Simulation summary

AlBNSb (space group P-6m2) by optB88-vdW -> conventional cell volume (4 atoms) 82.57 Å³